Calculated properties

According to DFT (r2SCAN), La2ZnTiO6 (Fm-3m) has a bulk modulus of 185 GPa, a rigidity modulus of 89 GPa and an elastic modulus of 231 GPa.